Calculated properties

Formula	Symmetry	System	Method	HSE06 adsorption energy of CO [eV]
Al2GeTe	I-42d, No. 122	(110) slab	the study of adsorption in HSE06 (starting from r2SCAN+rVV10's structures)	-0.46